Simulation summary

As2Se2S (C2/m) by rev-vdW-DF2 → M_tot 0.00 μB per formula unit
Li₃Fe₃Te₂O₁₂ (P1, no. 1) by r2SCAN+U → M_tot 5.0 μB per formula unit
CrPd₃Pt (Cm, no. 8) by r2SCAN (remark: another spin order may be lower) → M_tot 3.35 μB per formula unit
SmRh₂ (Fd3̄m, no. 227) by rev-vdW-DF2 (remark: 4f moments left out) → M_tot 0.00 μB per formula unit
KLi4Nb5O10 (P-6m2) by r2SCAN → M_tot 0.00 μB per formula unit
ZnAs2O4 (P21/c) by r2SCAN+D4 → M_tot 0.00 μB per formula unit
BaSc(BO₃)₂ (C2/c, no. 15) by r2SCAN → M_tot 1.0 μB per formula unit
PdAlF₇ (P2₁/c, no. 14) by r2SCAN+rVV10 → M_tot 0.00 μB per formula unit
Hf₂Ti₃Fe₂ (C2/m, no. 12) by r2SCAN → M_tot 0.00 μB per formula unit
RbTa8B2Te8 (P4/m) by r2SCAN → M_tot 0.00 μB per formula unit
SrZnOSe (P6₃mc, no. 186) by r2SCAN → M_tot 0.00 μB per formula unit
In4SnSe8 (R3m) by HSEsol → M_tot 0.00 μB per formula unit
Ca₃Cr₂Si₃O₁₂ (Ia3̄d, no. 230) by HSE06+D3 (remark: in its own antiferromagnetic order) → M_tot 0.00 μB per formula unit
LaHO (Pnma) by PBE → M_tot 0.00 μB per formula unit
Eu₂OF₂ (P3̄m1, no. 164) by r2SCAN (remark: the magnetic order is undecided) → M_tot 14.0 μB per formula unit
monoclinic K₂TeCl₆ by r2SCAN+rVV10 → M_tot 0.00 μB per formula unit
Tm2S3 (P-1) by r2SCAN (remark: 4f moments left out) → M_tot 0.00 μB per formula unit
Rb2GdF5 (Pnma) by r2SCAN → M_tot 7.00 μB per formula unit
α-NaMnO₂ by PBE+U → M_tot 0.00 μB per formula unit
LiMg7GeV15O32 (P1) by r2SCAN+U (remark: the magnetic order is undecided) → M_tot 6.00 μB per formula unit
Ba₃Fe₂Ge₄O₁₄ (C2, no. 5) by PBE+U → M_tot 0.00 μB per formula unit
MnSeO₅ (C2/c, no. 15) by OFR2 (remark: other calculations of this phase find no net moment) → M_tot 3.00 μB per formula unit
VTeO₄F (P2₁, no. 4) by r2SCAN+rVV10 → M_tot 0.00 μB per formula unit
InSiS (R3m, no. 160) by r2SCAN+rVV10 → M_tot 0.00 μB per formula unit
SrNp3As3 (R3c) by PBE → M_tot 14.0 μB per formula unit
Ag5In12Sn (I422) by r2SCAN → M_tot 0.00 μB per formula unit
PbBrCl (Pnma) by r2SCAN+rVV10 → M_tot 0.00 μB per formula unit
KSc9Mg9B30 (P31m) by r2SCAN+rVV10 → M_tot 0.00 μB per formula unit
Tl₂LaSbS₄ (C2, no. 5) by r2SCAN+rVV10 → M_tot 0.00 μB per formula unit
Mg₃La₂Co₂ (C2/m, no. 12) by r2SCAN (remark: other calculations of this phase find no net moment) → M_tot 1.57 μB per formula unit
Cs2Ta3I6Cl3 (C2/m) by rev-vdW-DF2 → M_tot 0.00 μB per formula unit
Tl₄VCl₆ (P4/mnc, no. 128) by r2SCAN+U+rVV10 → M_tot 0.00 μB per formula unit